G0W0+BSE gives AlNaSe$_{2}$ (space group I4/mcm) a BSE refractive index at 589 nm of 2.485.